Simulation summary

HSE06 gives Y4BiSe2 (space group Cmcm) a calculated energy band gap of 0.0 eV.
r²SCAN+D3(BJ)-ATM gives AgClSSr (space group P4/nmm, no. 129) (+2.4% uniaxial strain along [001], other dimensions held) a calculated energy band gap of 1.6 eV.
r2SCAN predicts that CaIr8La3 (space group R3m, no. 160) has a calculated energy band gap of 0.0 eV.
r²SCAN-L gives MgGeP2O8 (space group C2/m) (+2% uniaxial strain along [001]) a calculated energy band gap of 3.7 eV.
r²SCAN+rVV10 gives SrMg2As2 (space group P-3m1) a calculated energy band gap of 1.7 eV.
optB88-vdW gives RbInP (space group C2/m) a calculated energy band gap of 0.6 eV.
r2SCAN gives chlorine trifluoride (space group Pnma, no. 62) a calculated energy band gap of 3.3 eV.
r2SCAN predicts that InNd3S6 (space group Pnnm, no. 58) (remark: 4f levels left out) has a calculated energy band gap of 1.3 eV.
OFR2 gives Fe3Sn (space group P63/mmc, no. 194) a calculated energy band gap of 0.0 eV.
r²SCAN+rVV10 predicts that As2DyK3S8 (space group C2/c, no. 15) (remark: 4f levels left out) has a calculated energy band gap of 2.0 eV.
HSE06 gives PbCaZnS3 (space group Cmcm) a calculated energy band gap of 2.9 eV.
LC-ωPBE gives ordered SnS0.25Te0.75 (space group C2/m, no. 12) a calculated energy band gap of 3.3 eV.